DFT results

## Ba2IrNiCd4 [Amm2]
PBEsol results
conventional cell volume (Z = 2): 389.3 Å³

## hafnium germanate (HfGeO4) [Cmmm]
MACE-MPA-0+D3(BJ) (machine-learned potential) results
conventional cell volume: 132.3 Å³
number of atoms in the cell: 12
volume per atom: 11.02 Å³

## ScCo3B2 [P6/mmm]
r2SCAN+rVV10 results
conventional cell volume: 59.76 Å³
number of formula units Z: 1
volume per atom: 9.960 Å³

## titanium ditelluride (TiTe2) [P63mc]
r2SCAN+rVV10 results
conventional cell volume (6 atoms): 167.8 Å³

## La5Se4S [I4/mmm]
r2SCAN results
conventional cell volume: 558.0 Å³
number of formula units Z: 2

## ordered Sn0.5Ge0.5S2 [I-4]
r2SCAN results
conventional cell volume (12 atoms): 318.4 Å³

## In4N2PAs [I-42m]
PBEsol results
conventional cell volume: 329.1 Å³
number of formula units Z: 2

## BeCd4S2Te3 [R3m]
r2SCAN results
conventional cell volume (hexagonal axes): 857.2 Å³
number of atoms in the cell: 30
volume per atom: 28.57 Å³

## Ti3Al [Pm-3n]
r2SCAN+SOC results
conventional cell volume (8 atoms): 133.3 Å³
volume per atom: 16.66 Å³

## osmium(VIII) oxide (OsO4) [C2/c]
r2SCAN+D3(BJ) results
conventional cell volume (Z = 4): 302.3 Å³
volume per atom: 15.12 Å³

## (NO)2(B2F7)(BF4) [C2]
r2SCAN+rVV10 results
conventional cell volume: 467.3 Å³
number of atoms in the cell: 36

## Mg3ZnHf4N8 [C2]
HSE06 results
conventional cell volume: 442.5 Å³
number of atoms in the cell: 32
volume per atom: 13.83 Å³